Simulation summary

With PET-OMAD-S+D3(BJ) (machine-learned potential), we obtain for ordered AlSe0.5S0.5 (space group P-3m1) a unit cell volume of 175.0 Å³ and a number of atoms in the cell of 8.
Calculations on cubic antiperovskite Ba3SnO with DFT-LDA yield a unit cell volume of 153.0 Å³ and a number of atoms in the cell of 5.
With HSE03, we obtain for Pb2SiGe2C (space group P3m1) a unit cell volume of 141.9 Å³ and a number of atoms in the cell of 6.
With PBE+D3(BJ), we obtain for 1T-TiSe2 a unit cell volume of 61.51 Å³ and a number of atoms in the cell of 3.
Calculations on V2CP MAX phase (space group P63/mmc) with DFT (PBE) yield a unit cell volume (Z = 2) of 88.88 Å³.
Calculations on Ti20Mo4N23 (space group P4/mmm) with DFT (r2SCAN) yield a unit cell volume of 455.4 Å³ and a number of atoms in the cell of 47.
Calculations on In5Ga2P6As (space group R3m) with DFT (PBEsol) yield a unit cell volume (hexagonal axes, Z = 3) of 1019 Å³.
Calculations on HoNi4Sb2 (space group P42/mnm) with DFT (r2SCAN) yield a unit cell volume of 223.0 Å³ and a number of atoms in the cell of 14.
Calculations on wurtzite GaAs with PW91 yield a unit cell volume (Z = 2) of 95.56 Å³ and a volume per atom of 23.89 Å³.
With PET-OMAD-S (machine-learned potential), we obtain for Hf2C (space group P-31m) a unit cell volume (Z = 3) of 142.4 Å³.
With DFT (r2SCAN), we obtain for MgSnN2 (space group I-42d) a unit cell volume (Z = 4) of 222.9 Å³ and a volume per atom of 13.93 Å³.
Calculations on SnHfSiO6 (space group P2) with MACE-MPA-0 (machine-learned potential) yield a unit cell volume (Z = 1) of 182.0 Å³.
With optB88-vdW, we obtain for In3Al2P2Sb3 (space group R3m) a unit cell volume (hexagonal axes, 30 atoms) of 901.3 Å³.
Calculations on Li2ZnTi3O8 (space group R3m) with DFT (r2SCAN) yield a unit cell volume (hexagonal axes) of 435.1 Å³ and a number of atoms in the cell of 42.
Calculations on bcc Au with AM05 yield a unit cell volume of 33.99 Å³ and a number of atoms in the cell of 2.
Calculations on C8H18P2O4 (space group C2/m) with rVV10 yield a unit cell volume of 632.6 Å³ and a number of formula units Z of 2.